Simulation summary

We ran r²SCAN+D3(BJ) on Mg₃Al₂P₄ (C2/c, no. 15) and found that its onset of the high-absorption region (α ≥ 10/μm) is 3.136 eV, its reflectance R at λ = 589 nm is 28.00 %, its n(589 nm) is 3.248, its absorption index k at 589 nm is 0.002, its n(193 nm) is 1.665 and its absorption index k at 193 nm is 2.876.
We ran HSE06 on tetragonal PbTiO3 (P4mm) and found that its onset of the high-absorption region (α ≥ 10/μm) is 4.718 eV, its reflectance R at λ = 589 nm is 15.45 %, its n(589 nm) is 2.295, its absorption index k at 589 nm is 0.000, its n(193 nm) is 2.740 and its absorption index k at 193 nm is 1.073. In the lab, PbTiO3 (P4mm) shows a refractive index of 2.75 (tetragonal, at 589 nm).
We ran HSEsol on SiCl3 (R-3) and found that its onset of the high-absorption region (α ≥ 10/μm) is 6.478 eV, its reflectance R at λ = 589 nm is 6.892 %, its n(589 nm) is 1.712, its absorption index k at 589 nm is 0.000, its n(193 nm) is 2.343 and its absorption index k at 193 nm is 0.068.
We ran r2SCAN on BeO (P42/mnm) and found that its onset of the high-absorption region (α ≥ 10/μm) is 8.805 eV, its reflectance R at λ = 589 nm is 6.315 %, its n(589 nm) is 1.671, its absorption index k at 589 nm is 0.000, its n(193 nm) is 1.799 and its absorption index k at 193 nm is 0.000. In experiments on BeO (hexagonal, P63mc), the refractive index is 1.72 (at 589 nm).
We ran r²SCAN+D3(BJ) on SnS2O6 (P-3m1) and found that its onset of the high-absorption region (α ≥ 10/μm) is 3.683 eV, its reflectance R at λ = 589 nm is 9.014 %, its n(589 nm) is 1.858, its absorption index k at 589 nm is 0.000, its n(193 nm) is 1.857 and its absorption index k at 193 nm is 0.251.
When Cs₂PbZn₂S₄ (C2/m, no. 12) (+1.6% biaxial strain in the (001) plane, other dimensions held) is calculated with revPBE0, the onset of the high-absorption region (α ≥ 10/μm) is 4.379 eV, the reflectance R at λ = 589 nm is 15.00 %, the n(589 nm) is 2.264, the absorption index k at 589 nm is 0.000, the n(193 nm) is 2.221 and the absorption index k at 193 nm is 1.553.
We ran HSE06 on Cu2B2S3Se (Pc) (-3% uniaxial strain along [100]) and found that its onset of the high-absorption region (α ≥ 10/μm) is 3.716 eV, its reflectance R at λ = 589 nm is 23.46 %, its n(589 nm) is 2.879, its absorption index k at 589 nm is 0.000, its n(193 nm) is 2.165 and its absorption index k at 193 nm is 1.536.
When Sn substituting for Si in 2H-SiC (P63mc) (1 in 24) is calculated with MGGAC, the onset of the high-absorption region (α ≥ 10/μm) is 5.578 eV, the reflectance R at λ = 589 nm is 18.80 %, the n(589 nm) is 2.531, the absorption index k at 589 nm is 0.000, the n(193 nm) is 3.873 and the absorption index k at 193 nm is 0.747.
We ran r2SCAN on Mg₂Zn₂S₂TeSe (Pm, no. 6) and found that its onset of the high-absorption region (α ≥ 10/μm) is 3.829 eV, its reflectance R at λ = 589 nm is 18.25 %, its n(589 nm) is 2.492, its absorption index k at 589 nm is 0.015, its n(193 nm) is 2.413 and its absorption index k at 193 nm is 1.824.
We ran HSE06 on Al₂SbAs (Cmmm, no. 65) (1 + 1 superlattice) and found that its onset of the high-absorption region (α ≥ 10/μm) is 3.030 eV, its reflectance R at λ = 589 nm is 27.63 %, its n(589 nm) is 3.215, its absorption index k at 589 nm is 0.052, its n(193 nm) is 1.505 and its absorption index k at 193 nm is 2.807.
We ran r2SCAN on KCO2H (Cmcm) (+1% biaxial strain in the (100) plane) and found that its onset of the high-absorption region (α ≥ 10/μm) is 5.997 eV, its reflectance R at λ = 589 nm is 4.712 %, its n(589 nm) is 1.554, its absorption index k at 589 nm is 0.000, its n(193 nm) is 1.984 and its absorption index k at 193 nm is 0.654.
When Ga₂VPO₈ (P4̄, no. 81) (2 + 2 superlattice) is calculated with MS0, the onset of the high-absorption region (α ≥ 10/μm) is 4.326 eV, the reflectance R at λ = 589 nm is 6.785 %, the n(589 nm) is 1.704, the absorption index k at 589 nm is 0.000, the n(193 nm) is 1.638 and the absorption index k at 193 nm is 0.643.
When K2SnH5F (I4mm) is calculated with PBEsol, the onset of the high-absorption region (α ≥ 10/μm) is 4.305 eV, the reflectance R at λ = 589 nm is 9.931 %, the n(589 nm) is 1.920, the absorption index k at 589 nm is 0.005, the n(193 nm) is 1.863 and the absorption index k at 193 nm is 1.378.